First-principles data

According to DFT (LDA), Se (space group C2/m) has a unit cell volume of 128.8 Å³, a number of atoms in the cell of 6 and a volume per atom of 21.47 Å³.
At the PET-MAD-S 1.6 (machine-learned potential) level, CaSc2Sn2 (space group P4mm) shows a cell volume V of 181.4 Å³ and a number of formula units Z of 1.
At the DFT-PBEsol level, BaSn2 (space group Pnma) shows a volume of the conventional unit cell (Z = 8) of 820.2 Å³.
At the DFT-r2SCAN level, CaZrPt2 (space group P4/mmm) shows a unit cell volume (4 atoms) of 81.23 Å³.